At the HSE06 level, La₀.₆₁Si₀.₃₉O₁.₀₉N₀.₄₀₃ glass (remark: a learned potential made the glass) shows a theoretical band gap including tail states of 3.932 eV.

According to HSE06, 50.9Al₂O₃–30.9Y₂O₃–18.2SiO₂ glass (mol%) (remark: a learned potential made the glass) has a theoretical band gap including tail states of 5.258 eV.

According to HSE06, Si₀.₇₈Mg₀.₁₄Y₀.₀₈O₀.₉₆₈N₀.₅₆₈ glass (remark: a learned potential made the glass) has a theoretical band gap including tail states of 4.371 eV.

At the r²SCAN level, Al₀.₅₇Si₀.₄₃O₁.₁₂₃N₀.₃₉₅ glass (remark: a learned potential made the glass) shows a theoretical band gap including tail states of 3.435 eV.

According to HSE06, Si₀.₄₇Y₀.₂₅Al₀.₁₈Ti₀.₁O₀.₉₆₈N₀.₅₄₅ glass (remark: a learned potential made the glass) has a theoretical band gap including tail states of 3.372 eV.

At the HSE06 level, amorphous Al52Si48 oxide (remark: a learned potential made the glass) shows a theoretical band gap including tail states of 5.631 eV.

At the HSE06 level, Al₀.₄₇Si₀.₃₈Sr₀.₁₅O₀.₈₅₉N₀.₅₀₄ glass (remark: a learned potential made the glass) shows a theoretical band gap including tail states of 4.241 eV.

At the HSE06 level, Si₀.₅₆Mg₀.₄₄O₀.₉₈₅N₀.₃₈₃ glass (remark: a learned potential made the glass) shows a theoretical band gap including tail states of 4.152 eV.

At the HSE06 level, Si₀.₇₇Ta₀.₂₃O₁.₁₂₄N₀.₆₆ glass (remark: a learned potential made the glass) shows a theoretical band gap including tail states of 3.081 eV.